ordered Rb₀.₅Li₀.₅Cl [P4/nmm, no. 129], +1.6% uniaxial deformation along [001]; r2SCAN meta-GGA; mean atomic volume 26.4 A^3/atom
KCu2NbSe4 [Ama2]; r2SCAN+rVV10; volumetric mass density 4.72 g cm⁻³; formation energy ΔEcp relative to the most competing phases -3 meV atom⁻¹; cohesive energy per atom 4.17 eV per atom